compound	symmetry	theory	result
AgInTe2	Pna21	HSE06	volume of the conventional unit cell (Z = 4) 547.4 Å³
RbNaY₂O₄	P2/m	r2SCAN	volume of the conventional unit cell 127.0 Å³; number of atoms in the cell 8; volume per atom 15.87 Å³
MgCd2BeSe4	Pm	r2SCAN	volume of the conventional unit cell 200.2 Å³; number of formula units Z 1
Ga₃AlSb₄	P3m1	LDA	volume of the conventional unit cell (8 atoms) 223.3 Å³
CrRe₁₁B₄	Amm2	PBE	volume of the conventional unit cell (Z = 2) 394.9 Å³
MnFe₂Ge₃	Cmmm	r2SCAN	volume of the conventional unit cell 176.6 Å³; number of formula units Z 2
In₃Al₅As₃Sb₅	R3m	PET-OMat-S (machine-learned potential)	volume of the conventional unit cell (hexagonal axes) 1435 Å³; number of formula units Z 3
Ta₃Mn₃Sb₂	Pmm2	PET-OMat-S (machine-learned potential)	volume of the conventional unit cell (8 atoms) 134.8 Å³; volume per atom 16.85 Å³
MgFePdPt	F4̄3m	r2SCAN	volume of the conventional unit cell (Z = 4) 235.8 Å³
GaAlTeO₆	P4₂nm	HSE06	volume of the conventional unit cell (Z = 2) 178.9 Å³; volume per atom 9.940 Å³
YZrO₂N	Pna2₁	r2SCAN	volume of the conventional unit cell 261.4 Å³; number of atoms in the cell 20
Mn₃N	P6₃22	optB86b-vdW	volume of the conventional unit cell (8 atoms) 79.44 Å³